Simulation summary

[r2SCAN meta-GGA] ramsdellite TiO₂ (Pnma): ε_inf = 5.73, ionic dielectric constant = 48.2, refr. index = 2.39, refractive index anisotropy (Δn) = 0.421, optical reflectivity at photon energies below E_g = 0.169, electronic polarizability α_e = 4.97 Å³ per formula unit; vs measured: TiO2 (anatase, I41/amd): refractive index 2.6 (at 589 nm, single value); TiO2 (rutile, P42/mnm): electronic permittivity 7.37 (weighted mean over directions), size of the birefringence 0.285